Computed values

With r2SCAN, we obtain for trigonal Sr<sub>2</sub>AgIn<sub>3</sub> (#156) a G of 23 GPa and a Young's modulus (Y) of 57 GPa. With r2SCAN, we obtain for Sr2RhF7 (P21/c) a Fröhlich polaron constant α of conduction electrons of 14.0 and an average ħω_LO of 35 meV. With r2SCAN with HSE06 band edges, we obtain for a Se self-interstitial (Se<sub>i</sub>) in orthorhombic CuInZrSe<sub>3</sub> (#63) (growth conditions giving the lowest defect formation energy) (remark: further charges may be stable) a formation energy at the VBM for charge state 0 of 2.35 eV, a formation energy at the VBM for charge state -1 of 3.30 eV and a formation energy at the VBM for charge state -2 of 3.90 eV. Calculations on monoclinic Bi<sub>7</sub>Fe<sub>3</sub>Ti<sub>3</sub>O<sub>21</sub> (#8) with r2SCAN+U yield a distance to the convex hull of 30 meV/atom, a ρ of 7.84 g/cm^3 and a formation energy per atom including spin-orbit coupling of -1.854 eV atom⁻¹.